zinc-blende CdS; PBEsol+D3(BJ); volume of the conventional unit cell (Z = 4): 191.4 Å³
LiBa2NpO6 in Fm-3m; r²SCAN; volume of the conventional unit cell (40 atoms): 586.4 Å³
BaMgH4 in Cmcm; r2SCAN+SOC; volume of the conventional unit cell (Z = 4): 323.9 Å³
OsPdSb in F-43m; HSE; volume of the conventional unit cell (Z = 4): 220.3 Å³
CdAl4 in R-3m; GGA-PBEsol; volume of the conventional unit cell (hexagonal axes): 260.7 Å³; number of formula units Z: 3
Cr6ZnAs6Te in R3m; r²SCAN; volume of the conventional unit cell (hexagonal axes): 762.3 Å³; number of atoms in the cell: 42
K2SeSO8 in P1; HSE (remark: doubtful: it relaxed to a cell whose proportions differ from the given one's by over 8%); volume of the conventional unit cell: 206.9 Å³; number of formula units Z: 1
Sr3Ag2Au4 in C2/m; r²SCAN; volume of the conventional unit cell: 457.6 Å³; number of formula units Z: 2; volume per atom: 25.42 Å³
AlSb in P63/mmc; PET-OMAD-S (machine-learned potential); volume of the conventional unit cell: 92.28 Å³; number of formula units Z: 2; volume per atom: 23.07 Å³
Fe14AlSn in Cmmm; r²SCAN; volume of the conventional unit cell (Z = 2): 397.7 Å³
rock-salt SnAs; GGA-PBEsol; volume of the conventional unit cell (Z = 4): 186.0 Å³
InNbO3 in R3m; GGA-PBEsol; volume of the conventional unit cell (hexagonal axes, 15 atoms): 201.1 Å³
Ta6Co16Ge7 in Fm-3m; r²SCAN; volume of the conventional unit cell: 1451 Å³; number of formula units Z: 4
Fe3Co2Ni in Cmmm; MEAM (force field) (remark: doubtful: it relaxed to a cell whose proportions differ from the given one's by over 8%); volume of the conventional unit cell (12 atoms): 139.4 Å³
GaNbO3 in P21/c; r²SCAN; volume of the conventional unit cell (40 atoms): 526.8 Å³; volume per atom: 13.17 Å³
corundum-type Ti2O3; GGA-PBEsol; volume of the conventional unit cell (hexagonal axes): 305.2 Å³; number of atoms in the cell: 30